- Ca$_{2}$PtRhO$_{6}$ in C2/m, No. 12, (101)-oriented surface, 2 O termination above O: r²SCAN outer atoms move out from slab middle (O) -0.04 Å
- GeO$_{2}$ in Pna2$_{1}$, No. 33: r²SCAN mean Bader charge (Ge) 2.54 e, mean Bader charge (O) -1.27 e